{"compound": "SrPt2SnGe", "space_group": "P4/nmm", "method": "DFT (r2SCAN)", "states at the Fermi level [per eV per atom]": 0.41}
{"compound": "ordered In1.5Ga0.5Bi", "space_group": "Pmc21, No. 26", "method": "r²SCAN+rVV10", "states at the Fermi level [per eV per atom]": 0.35}
{"compound": "Ca8MgCu2", "space_group": "C2/m", "method": "DFT (r2SCAN)", "states at the Fermi level [per eV per atom]": 0.73}
{"compound": "LaCo2PN", "space_group": "Cmcm, No. 63", "method": "DFT (r2SCAN)", "states at the Fermi level [per eV per atom]": 0.59}
{"compound": "Y2Pd3AuSi4", "space_group": "P-4m2, No. 115", "method": "DFT (r2SCAN)", "states at the Fermi level [per eV per atom]": 0.36}
{"compound": "Rh3Pt", "space_group": "Pm-3m, No. 221", "method": "DFT (r2SCAN)", "states at the Fermi level [per eV per atom]": 1.47}
{"compound": "SrAu4Ga4", "space_group": "P42/nmc, No. 137", "method": "DFT (r2SCAN)", "states at the Fermi level [per eV per atom]": 0.36}
{"compound": "Ca2Mn2As2N", "space_group": "I4/mmm, No. 139", "method": "DFT (r2SCAN)", "states at the Fermi level [per eV per atom]": 0.22}
{"compound": "Mo2CrGa", "space_group": "Ama2", "method": "DFT (r2SCAN)", "states at the Fermi level [per eV per atom]": 0.57}
{"compound": "Sr2AgSb", "space_group": "Amm2, No. 38", "method": "r²SCAN+rVV10", "states at the Fermi level [per eV per atom]": 0.13}
{"compound": "Sc8CTe3Se3", "space_group": "R-3m, No. 166", "method": "DFT (r2SCAN)", "states at the Fermi level [per eV per atom]": 0.53}
{"compound": "Ni9S8", "space_group": "C222", "method": "DFT (r2SCAN)", "states at the Fermi level [per eV per atom]": 0.60}